## La₆FeSn₂ (Fm3̄m, cubic)
r²SCAN results
incompressibility: 40 GPa

## Sr2Pd4ZnGa3 (P-4m2)
r²SCAN results
incompressibility: 87 GPa

## AgGa2S3I (Cm)
r²SCAN results
incompressibility: 40 GPa

## Ba₅OSe₄ (I4, tetragonal)
r²SCAN+rVV10 results
incompressibility: 39 GPa

## YPtAl (Pnma, orthorhombic)
r²SCAN results
incompressibility: 121 GPa

## ScPdAs₂ (P4/nmm, tetragonal)
PBEsol results
incompressibility: 106 GPa

## AlTi(BO₃)₂ (R3̄, rhombohedral)
r²SCAN+U results
incompressibility: 208 GPa

## Cd₂ZnSe₂Te (I4̄m2, tetragonal)
Stillinger-Weber (force field) results
incompressibility: 52 GPa

## CaPtIn4 (Cmcm)
r²SCAN results
incompressibility: 67 GPa

## Ca3Ni4Al4 (I-43m)
r²SCAN results
incompressibility: 81 GPa

## HfCoZn (Cmcm, orthorhombic)
PBEsol results
incompressibility: 164 GPa

## CaPd₂Ga₅ (Immm, orthorhombic)
r²SCAN results
incompressibility: 87 GPa

## scandium triiodide (R3̄, rhombohedral)
r²SCAN+rVV10 results
incompressibility: 14 GPa

## AgZn₂GaSe₄ (I4̄2m, tetragonal)
r²SCAN results
incompressibility: 62 GPa

## PtAgCu2 (P4/mmm)
PET-OMat-S (machine-learned potential) results
incompressibility: 142 GPa

## Ba4PTe2Br (I4/mmm)
r²SCAN results
incompressibility: 30 GPa

## SrGaAlS4 (P4/nbm)
PET-MAD-S 1.6 (machine-learned potential) results
incompressibility: 39 GPa

## stannite-type AZTS
r²SCAN results
incompressibility: 62 GPa

## Zr₂IrSi₂ (P4/mbm, tetragonal)
r²SCAN results
incompressibility: 187 GPa

## Ca₂Sn₃PbTe₆ (C2, monoclinic)
PBEsol results
remark: doubtful: it relaxed to a cell whose proportions differ from the given one's by over 8%
incompressibility: 44 GPa

## N2Te3O (Cc)
rVV10 results
incompressibility: 26 GPa

## ScAuGa₂ (P4/mmm, tetragonal)
r²SCAN results
incompressibility: 103 GPa

## LaHf2Cd3In6 (C2/m)
MACE-MPA-0 (machine-learned potential) results
incompressibility: 62 GPa

## La2AlSb4 (P-4m2)
r²SCAN+rVV10 results
incompressibility: 60 GPa

## ThNi₂Rh₃ (P6/mmm, hexagonal)
r²SCAN results
incompressibility: 202 GPa

## Ca₂SbPtN₂ (Pmmm, orthorhombic)
PBEsol results
incompressibility: 88 GPa

## Sr₃Lu₄O₉ (R3, rhombohedral)
r²SCAN results
incompressibility: 127 GPa

## AgCuMgF₆ (P3̄1c, trigonal)
r²SCAN results
incompressibility: 67 GPa

## NaHgIn₄ (Cmmm, orthorhombic)
r²SCAN results
incompressibility: 33 GPa

## La₅Al₅Sn (P6̄m2, hexagonal)
r²SCAN results
incompressibility: 58 GPa

## Mg₃Zn₅S₆Te₂ (P3m1, trigonal)
PBEsol results
incompressibility: 60 GPa

## NaMg₂BiSe (P2₁/c, monoclinic)
r²SCAN+rVV10 results
incompressibility: 28 GPa